When MgPd2Sr2Zn in Ibam, No. 72 is calculated with r²SCAN, the Vzz(Sr) is 1.45 ×10²¹ V/m², the asymmetry parameter η of the Sr EFG tensor is 0.01, the magnitude of the Sr quadrupole coupling constant is 10.7 MHz, the highest-frequency Sr NQR line is 1.78 MHz, the Vzz(Mg) is 0.31 ×10²¹ V/m² and the asymmetry parameter η of the Mg EFG tensor is 0.84.
When ordered Mg0.25Zn0.75F2 in Cm, No. 8 is calculated with r²SCAN, the Vzz(Mg) is 0.43 ×10²¹ V/m², the asymmetry parameter η of the Mg EFG tensor is 0.79, the magnitude of the Mg quadrupole coupling constant is 2.08 MHz and the highest-frequency Mg NQR line is 0.570 MHz.
We ran r²SCAN on CaGa8 in I4/mmm and found that its Vzz(Ca) is 0.01 ×10²¹ V/m².
When GaSc5 in Cm, No. 8 is calculated with r²SCAN, the Vzz(Ga) is 11.6 ×10²¹ V/m², the asymmetry parameter η of the Ga EFG tensor is 0.46, the magnitude of the Ga quadrupole coupling constant is 47.8 MHz and the highest-frequency Ga NQR line is 24.7 MHz.
When Al4BaMn in Pmma, No. 51 is calculated with r²SCAN, the Vzz(Ba) is -3.40 ×10²¹ V/m², the asymmetry parameter η of the Ba EFG tensor is 0.71, the magnitude of the Ba quadrupole coupling constant is 19.4 MHz, the highest-frequency Ba NQR line is 10.5 MHz, the Vzz(Mn) is 4.54 ×10²¹ V/m² and the asymmetry parameter η of the Mn EFG tensor is 0.80.
When FeIr2 in C2/m, No. 12 is calculated with r²SCAN, the Vzz(Fe) is 0.80 ×10²¹ V/m².
When La2S5Th in Pnma, No. 62 is calculated with r²SCAN, the Vzz(La) is 7.43 ×10²¹ V/m², the asymmetry parameter η of the La EFG tensor is 0.57, the magnitude of the La quadrupole coupling constant is 37.0 MHz, the highest-frequency La NQR line is 7.66 MHz, the Vzz(Th) is 13.7 ×10²¹ V/m² and the asymmetry parameter η of the Th EFG tensor is 0.61.
When CaF5La in C2/c, No. 15 is calculated with r²SCAN, the Vzz(Ca) is 2.07 ×10²¹ V/m², the asymmetry parameter η of the Ca EFG tensor is 0.33, the magnitude of the Ca quadrupole coupling constant is 2.04 MHz, the highest-frequency Ca NQR line is 0.433 MHz, the Vzz(La) is 15.4 ×10²¹ V/m² and the asymmetry parameter η of the La EFG tensor is 0.36.
When Ga4Rh4Sr3 in I-43m, No. 217 is calculated with r²SCAN, the Vzz(Ga) is -9.04 ×10²¹ V/m², the asymmetry parameter η of the Ga EFG tensor is 0.00, the magnitude of the Ga quadrupole coupling constant is 37.4 MHz and the highest-frequency Ga NQR line is 18.7 MHz.
We ran r²SCAN on CuLiNpS3 in Cmcm, No. 63 and found that its Vzz(Li) is -0.054 ×10²¹ V/m², its asymmetry parameter η of the Li EFG tensor is 0.34, its magnitude of the Li quadrupole coupling constant is 0.052 MHz, its highest-frequency Li NQR line is 0.026 MHz, its Vzz(Cu) is 0.68 ×10²¹ V/m² and its asymmetry parameter η of the Cu EFG tensor is 0.21.
When NaRbSe3 in Cmc21, No. 36 is calculated with r2SCAN+rVV10, the Vzz(Rb) is -3.46 ×10²¹ V/m², the asymmetry parameter η of the Rb EFG tensor is 0.69, the magnitude of the Rb quadrupole coupling constant is 11.2 MHz, the highest-frequency Rb NQR line is 6.02 MHz, the Vzz(Na) is 0.27 ×10²¹ V/m² and the asymmetry parameter η of the Na EFG tensor is 0.47.
We ran r²SCAN on CdO7P2Ra in P-1, No. 2 and found that its Vzz(Ra) is 19.6 ×10²¹ V/m², its asymmetry parameter η of the Ra EFG tensor is 0.54, its Vzz(Cd) is 12.7 ×10²¹ V/m² and its asymmetry parameter η of the Cd EFG tensor is 0.42.
When Sr2AuO2F in R-3m is calculated with r²SCAN, the Vzz(Sr) is 14.9 ×10²¹ V/m², the asymmetry parameter η of the Sr EFG tensor is 0.00, the magnitude of the Sr quadrupole coupling constant is 110 MHz, the highest-frequency Sr NQR line is 18.4 MHz, the Vzz(O) is 11.4 ×10²¹ V/m² and the asymmetry parameter η of the O EFG tensor is 0.00.
We ran r²SCAN on Sc2Sn3Zn6 in P-62m, No. 189 and found that its Vzz(Sc) is -1.66 ×10²¹ V/m², its asymmetry parameter η of the Sc EFG tensor is 0.00, its magnitude of the Sc quadrupole coupling constant is 8.81 MHz, its highest-frequency Sc NQR line is 1.89 MHz, its Vzz(Sn) is 6.74 ×10²¹ V/m² and its asymmetry parameter η of the Sn EFG tensor is 0.35.
When AgSnSrZn2 in Imm2, No. 44 is calculated with r²SCAN, the Vzz(Sn) is 9.53 ×10²¹ V/m² and the asymmetry parameter η of the Sn EFG tensor is 0.18.
We ran r²SCAN on LiMgO4V in Cmcm, No. 63 and found that its Vzz(Li) is -0.16 ×10²¹ V/m², its asymmetry parameter η of the Li EFG tensor is 0.03, its magnitude of the Li quadrupole coupling constant is 0.155 MHz, its highest-frequency Li NQR line is 0.077 MHz, its Vzz(Mg) is -0.46 ×10²¹ V/m² and its asymmetry parameter η of the Mg EFG tensor is 0.46.